At the r2SCAN level, MgWMoO7 (R3m) shows a unit cell volume (hexagonal axes) of 629.1 Å³ and a number of formula units Z of 3.

At the PET-OMat-S (machine-learned potential) level, Na$_2$ZnBr$_4$ (Pnma) shows a unit cell volume (Z = 4) of 879.5 Å³.

According to r2SCAN, ZrVSn (P4/nmm) has a cell volume V of 120.1 Å³, a number of formula units Z of 2 and a volume per atom of 20.01 Å³.

At the LDA level, GaAlN2 (Pmn21) shows a unit cell volume of 85.51 Å³, a number of formula units Z of 2 and a volume per atom of 10.69 Å³.

According to r2SCAN, Sc$_6$RuGa$_5$ (Cmmm) has a volume of the unit cell of 434.9 Å³, a number of atoms in the cell of 24 and a volume per atom of 18.12 Å³.

At the r2SCAN+rVV10 level, KTe$_6$ (C2/c) shows a unit cell volume of 970.8 Å³, a number of atoms in the cell of 28 and a volume per atom of 34.67 Å³.

According to r2SCAN+rVV10, CsLaBe$_4$N$_4$ (P4/mbm) has a conventional cell volume of 274.4 Å³, a number of atoms in the cell of 20 and a volume per atom of 13.72 Å³.

According to r2SCAN, Ca2AuN (Cmcm) has a cell volume V of 313.8 Å³ and a number of formula units Z of 4.